Calculated properties

We ran SCAN on Se substituting for As in Bi4As2S3 (space group P-3m1) (1 in 8) (remark: doubtful: it includes the strain energy of another functional's geometry) and found that its substitution energy is -0.5 eV.
We ran revTPSS on hafnium replacing cobalt in CoSn₂ (space group I4/mcm, tetragonal) (1 in 8) (remark: doubtful: it includes the strain energy of another functional's geometry) and found that its substitution energy is 0.4 eV.
We ran hybrid DFT (HSE06) on Bi substituting for P (next to 3 Nb and 3 Ti) in TiNb3C2P2 (space group P3m1) (1 in 8) and found that its substitution energy is 3.5 eV.
When Te substituting for Cu in delafossite ScCuO2 (space group R-3m) (1 in 7) is calculated with DFT (r2SCAN), the substitution energy is 1.1 eV.